Calculated properties

sphalerite zinc(II) selenide, Zr_Zn center, growth conditions giving the lowest defect formation energy by r2SCAN with HSE06 band edges (remark: further charges may be stable) => charge-state +2 formation energy (EF at the VB maximum) -0.98 eV, charge-state +1 formation energy (EF at the VB maximum) 0.37 eV, charge-state 0 formation energy (EF at the VB maximum) 2.53 eV
Ni(111) on BaF2(111) (fluorite structure) by r2SCAN+rVV10 => interlayer distance at the interface 2.22 Å
Eu2TeBr2 (R-3m) by r2SCAN+rVV10 => CBM effective mass 0.55 m0
UV2O6 (P4_2/mnm) by hybrid DFT (HSE06) => maximum absolute local magnetic moment on V (atomic-sphere integration) 1.50 μ_B, maximum absolute local magnetic moment on U (atomic-sphere integration) 0.21 μ_B